Q: What does r²SCAN shifted to the HSE06 gap give for Na2LiRhCl6 (space group R3)?
A: The photon energy hν at the 1 per micron onset of direct absorption is 3.72 eV, the calculated absorption onset relative to the band gap is 0.03 eV, the photon energy hν at the 10 per micron onset of direct absorption is 3.82 eV, the direct contribution to the absorption coefficient at 589 nm is 0.00 per μm and the ideal solar conversion efficiency of a 0.5 micron thick PV cell without phonon-assisted absorption is 0.5 %.

Q: What does r²SCAN shifted to the HSE06 gap give for RbZn2(SeO3)2(OH) (space group P-1)?
A: The photon energy hν at the 1 per micron onset of direct absorption is 5.97 eV, the calculated absorption onset relative to the band gap is 0.15 eV, the photon energy hν at the 10 per micron onset of direct absorption is 6.12 eV, the direct contribution to the absorption coefficient at 589 nm is 0.00 per μm and the ideal solar conversion efficiency of a 0.5 micron thick PV cell without phonon-assisted absorption is 0.0 %.

Q: What does r²SCAN+rVV10 shifted to the HSE06 gap give for CsAcTiS4 (space group P2_1/m)?
A: The photon energy hν at the 1 per micron onset of direct absorption is 3.53 eV, the calculated absorption onset relative to the band gap is 0.22 eV, the photon energy hν at the 10 per micron onset of direct absorption is 3.70 eV, the direct contribution to the absorption coefficient at 589 nm is 0.00 per μm and the ideal solar conversion efficiency of a 0.5 micron thick PV cell without phonon-assisted absorption is 1.2 %.

Q: What does r²SCAN+U+rVV10 shifted to the HSE06 gap give for PbMgMn2Cl8 (space group P2/m)?
A: The photon energy hν at the 1 per micron onset of direct absorption is 4.90 eV, the calculated absorption onset relative to the band gap is 0.20 eV, the photon energy hν at the 10 per micron onset of direct absorption is 5.11 eV, the direct contribution to the absorption coefficient at 589 nm is 0.00 per μm and the ideal solar conversion efficiency of a 0.5 micron thick PV cell without phonon-assisted absorption is 0.0 %.

Q: What does r²SCAN+rVV10 shifted to the HSE06 gap give for Zr(HPO3)2 (space group P-3m1)?
A: The photon energy hν at the 1 per micron onset of direct absorption is 6.56 eV, the calculated absorption onset relative to the band gap is 0.51 eV, the photon energy hν at the 10 per micron onset of direct absorption is 6.86 eV, the direct contribution to the absorption coefficient at 589 nm is 0.00 per μm and the ideal solar conversion efficiency of a 0.5 micron thick PV cell without phonon-assisted absorption is 0.0 %.

Task: estimate the r²SCAN+U shifted to the HSE06 gap result for BaMgFeF7 (space group P2_1/c).
Answer: photon energy hν at the 1 per micron onset of direct absorption 5.38 eV, calculated absorption onset relative to the band gap 0.07 eV, photon energy hν at the 10 per micron onset of direct absorption 6.31 eV, direct contribution to the absorption coefficient at 589 nm 0.00 per μm and ideal solar conversion efficiency of a 0.5 micron thick PV cell without phonon-assisted absorption 0.0 %

Q: What does r²SCAN shifted to the HSE06 gap give for CsP2IO8 (space group C2/m)?
A: The photon energy hν at the 1 per micron onset of direct absorption is 3.94 eV, the calculated absorption onset relative to the band gap is 0.29 eV, the photon energy hν at the 10 per micron onset of direct absorption is 4.02 eV, the direct contribution to the absorption coefficient at 589 nm is 0.00 per μm and the ideal solar conversion efficiency of a 0.5 micron thick PV cell without phonon-assisted absorption is 0.0 %.

Task: estimate the r²SCAN+rVV10 shifted to the HSE06 gap result for C10H10Cd2N4O10 (space group P21/c).
Answer: photon energy hν at the 1 per micron onset of direct absorption 4.47 eV, calculated absorption onset relative to the band gap 0.05 eV, photon energy hν at the 10 per micron onset of direct absorption 5.06 eV, direct contribution to the absorption coefficient at 589 nm 0.00 per μm and ideal solar conversion efficiency of a 0.5 micron thick PV cell without phonon-assisted absorption 0.0 %

Task: estimate the r²SCAN+rVV10 shifted to the HSE06 gap result for LiSrSeBr (space group R-3m).
Answer: photon energy hν at the 1 per micron onset of direct absorption 4.57 eV, calculated absorption onset relative to the band gap 0.25 eV, photon energy hν at the 10 per micron onset of direct absorption 4.93 eV, direct contribution to the absorption coefficient at 589 nm 0.00 per μm and ideal solar conversion efficiency of a 0.5 micron thick PV cell without phonon-assisted absorption 0.0 %

Q: What does r²SCAN shifted to the HSE06 gap give for LaCuF5 (space group C2/c)?
A: The photon energy hν at the 1 per micron onset of direct absorption is 4.87 eV, the calculated absorption onset relative to the band gap is 0.03 eV, the photon energy hν at the 10 per micron onset of direct absorption is 5.63 eV, the direct contribution to the absorption coefficient at 589 nm is 0.00 per μm and the ideal solar conversion efficiency of a 0.5 micron thick PV cell without phonon-assisted absorption is 0.0 %.

Q: What does r²SCAN+rVV10 shifted to the HSE06 gap give for Fe(C3H6O)2(SCN)2 (space group P-1)?
A: The photon energy hν at the 1 per micron onset of direct absorption is 3.13 eV, the calculated absorption onset relative to the band gap is 0.25 eV, the photon energy hν at the 10 per micron onset of direct absorption is 4.88 eV, the direct contribution to the absorption coefficient at 589 nm is 0.00 per μm and the ideal solar conversion efficiency of a 0.5 micron thick PV cell without phonon-assisted absorption is 3.0 %.

Task: estimate the r²SCAN+rVV10 shifted to the HSE06 gap result for C6H15N3OP2 (space group P-3).
Answer: photon energy hν at the 1 per micron onset of direct absorption 5.58 eV, calculated absorption onset relative to the band gap 0.05 eV, photon energy hν at the 10 per micron onset of direct absorption 5.78 eV, direct contribution to the absorption coefficient at 589 nm 0.00 per μm and ideal solar conversion efficiency of a 0.5 micron thick PV cell without phonon-assisted absorption 0.0 %

Q: What does r²SCAN+rVV10 shifted to the HSE06 gap give for C9H7NS (space group P2_12_12_1)?
A: The photon energy hν at the 1 per micron onset of direct absorption is 3.74 eV, the calculated absorption onset relative to the band gap is 0.01 eV, the photon energy hν at the 10 per micron onset of direct absorption is 3.75 eV, the direct contribution to the absorption coefficient at 589 nm is 0.00 per μm and the ideal solar conversion efficiency of a 0.5 micron thick PV cell without phonon-assisted absorption is 0.4 %.

Q: What does r²SCAN+U shifted to the HSE06 gap give for BaCoSiO4 (space group P63)?
A: The photon energy hν at the 1 per micron onset of direct absorption is 4.69 eV, the calculated absorption onset relative to the band gap is 0.23 eV, the photon energy hν at the 10 per micron onset of direct absorption is 6.21 eV, the direct contribution to the absorption coefficient at 589 nm is 0.00 per μm and the ideal solar conversion efficiency of a 0.5 micron thick PV cell without phonon-assisted absorption is 0.0 %.

Q: What does r²SCAN shifted to the HSE06 gap give for Ge2ON2 (space group Cmc2_1)?
A: The photon energy hν at the 1 per micron onset of direct absorption is 4.73 eV, the calculated absorption onset relative to the band gap is 0.61 eV, the photon energy hν at the 10 per micron onset of direct absorption is 5.40 eV, the direct contribution to the absorption coefficient at 589 nm is 0.00 per μm and the ideal solar conversion efficiency of a 0.5 micron thick PV cell without phonon-assisted absorption is 0.0 %.

Task: estimate the r²SCAN shifted to the HSE06 gap result for high-temperature LaBO3.
Answer: photon energy hν at the 1 per micron onset of direct absorption 6.85 eV, calculated absorption onset relative to the band gap 0.59 eV, photon energy hν at the 10 per micron onset of direct absorption 7.25 eV, direct contribution to the absorption coefficient at 589 nm 0.00 per μm and ideal solar conversion efficiency of a 0.5 micron thick PV cell without phonon-assisted absorption 0.0 %